{"compound": "trigonal CsF₆TlZr", "space_group": "P312, #149", "method": "vdW-DF3-opt2", "me* [mₑ]": 1.37}
{"compound": "Er2(C2O4)(HPO3)2·4H2O", "space_group": "P-1", "method": "r²SCAN", "me* [mₑ]": 12.00}
{"compound": "monoclinic La₂O₆PdZn", "space_group": "P2₁/c, #14", "method": "r²SCAN", "me* [mₑ]": 1.40}
{"compound": "monoclinic HoPaS₄", "space_group": "P2/m, #10", "method": "r²SCAN+rVV10", "me* [mₑ]": 4.70}
{"compound": "monoclinic Br₄I₂K₂Zr", "space_group": "C2/m, #12", "method": "r²SCAN+rVV10", "me* [mₑ]": 2.40}
{"compound": "triclinic C₁₂H₁₆F₄O₄", "space_group": "P1̄, #2", "method": "r²SCAN+rVV10", "me* [mₑ]": 4.50}
{"compound": "tetragonal AlCuIn₄S₈", "space_group": "P4̄2m, #111", "method": "r²SCAN+D3(BJ)-ATM", "me* [mₑ]": 0.21}
{"compound": "tetragonal ordered In₀.₈Al₀.₂P₀.₈As₀.₂", "space_group": "I4̄m2, #119", "method": "r²SCAN+rVV10", "me* [mₑ]": 0.10}
{"compound": "monoclinic Cd₂Na₃O₆U", "space_group": "C2/m, #12", "method": "r²SCAN+U", "me* [mₑ]": 0.63}
{"compound": "orthorhombic Br₃I₃K₂S", "space_group": "Fmm2, #42", "system": "(001)-plane biaxial strain: +2.4%, cell clamped out of plane", "method": "r²SCAN", "me* [mₑ]": 0.31}
{"compound": "tetragonal Cl₄InRbSn", "space_group": "I4mm, #107", "method": "r²SCAN+rVV10", "me* [mₑ]": 0.36}
{"compound": "monoclinic ordered Sn₂Mg₀.₅Zn₀.₅O₃", "space_group": "Pm, #6", "method": "r²SCAN", "me* [mₑ]": 0.46}
{"compound": "rhombohedral La₂MgO₆Pd", "space_group": "R3̄, #148", "method": "r²SCAN", "me* [mₑ]": 1.80}
{"compound": "rhombohedral BiCr₂O₆Y", "space_group": "R3, #146", "method": "r²SCAN+U", "me* [mₑ]": 0.61}
{"compound": "Ag5VO4F2", "space_group": "Amm2", "method": "r²SCAN", "me* [mₑ]": 1.50}
{"compound": "antifluorite sodium telluride", "method": "r²SCAN+rVV10", "me* [mₑ]": 0.25}